First-principles data

Co-Pt compound CoPt2 (space group Cmcm, no. 63)
functional: r²SCAN
energy above the convex hull: 29 meV atom⁻¹
cohesive energy of the solid: 5.49 eV atom⁻¹
Fermi-level density of states: 0.71 per eV per atom
γ_band: 5.04 mJ/(mol K²)
crystal density: 17.51 g/cm^3
formation enthalpy with spin-orbit coupling: -0.098 eV atom⁻¹